Computed values

r²SCAN with HSE06 band edges predicts that a substitutional Eu impurity at the Mg site in Mg6SeS5 (C2/m, #12) (Wyckoff 8j, x = 0.24, y = 0.33, z = 0.75) has a zero phonon line (electron capture at charge +1) of 2.11 eV, a relaxation energy (electron capture at charge +1) of 0.36 eV, a mean phonon energy (electron capture at charge +1) of 41 meV, a lower bound on the Huang Rhys factor (electron capture at charge +1) of 8.9, a classical barrier to nonradiative capture (electron capture at charge +1) of 2.10 eV and an emission peak if radiative (electron capture at charge +1) of 1.75 eV.